Calculated properties

Q: What does DFT-r2SCAN give for orthorhombic KLaS₃Zn (Pnma)?
A: The energy above the ground-state hull is 16 meV atom⁻¹, the energy of cohesion is 4.30 eV per atom and the mass density is 3.86 g/cm^3.

Q: What does DFT-r2SCAN give for ScRu2Al2 (P4/mbm)?
A: The 450 nm reflectance is 47 %, the 550 nm reflectance is 49 %, the 633 nm reflectance is 51 % and the 650 nm reflectance is 53 %.

Q: What does DFT-r2SCAN give for rhombohedral Al₄CuInS₈ (R3m)?
A: The energy above the ground-state hull is 29 meV atom⁻¹, the energy of cohesion is 4.22 eV per atom and the mass density is 3.48 g/cm^3.

Q: What does r2SCAN+rVV10 give for monoclinic Br₅PaZr (P2₁/m)?
A: The mean Bader charge on protactinium atoms is 1.59 e, the mean Bader charge on zirconium atoms is 1.66 e and the mean Bader charge on bromine atoms is -0.65 e.

Task: estimate the GFN1-xTB (tight binding) result for hexagonal Mo₂S₄Se₂W (P6̄m2) (remark: doubtful: it relaxed to a cell whose proportions differ from the given one's by over 8%).
Answer: computed E_g 0.50 eV

Task: estimate the r2SCAN+rVV10 result for Fm-3m SnF3(100) on Fm-3m MgO(100).
Answer: ideal work of separation (W_sep) 0.639 J/m2, shortest distance across the interface 1.99 Å and interface dipole (ID) 1.96 eV

Q: What does DFT-HSE06 give for a defect pair of F at the O position and N at the O position in m-O₂Zr?
A: The spin magnetic moment in the +3 charge state is 1 μ_B, the spin magnetic moment in the 0 charge state is 0 μ_B and the spin magnetic moment in the -1 charge state is 1 μ_B.

Task: estimate the DFT-r2SCAN result for hexagonal ScTe (P6₃/mmc) (at 600 K).
Answer: median mean free path of heat-carrying phonons 12 nm, median v_g of heat-carrying phonons 2.2 km s⁻¹ and median heat-carrier lifetime 4.5 ps

Q: What does r2SCAN+U give for a (010)-oriented monoclinic AlFeO₅P surface (P2₁/c) (O-terminated, with AlO₂ beneath)?
A: The energy of occupied surface states above the valence band maximum is 0.77 eV and the average surface stress (f_xx + f_yy)/2 (positive in tension) is 0.1 N/m.

Task: estimate the r2SCAN-L result for stibnite S₃Sb₂.
Answer: formation energy per atom -0.31 eV per atom
When it is measured, the formation enthalpy is -151.4 kJ/mol, or -0.3138 eV/atom (stibnite, 298.15 K).

Q: What does DFT-HSE06 give for Ti on Hf's site next to a vacancy of Hf in HfSiO4 (I41/amd) (remark: the host may rearrange around Ti_Hf–v_Hf(+2); shallow levels aren't counted)?
A: The highest thermodynamically stable charge state is 2 e.

Task: estimate the DFT-PBEsol result for the (210) surface of NiGa (P213) (no spin).
Answer: work function 4.74 eV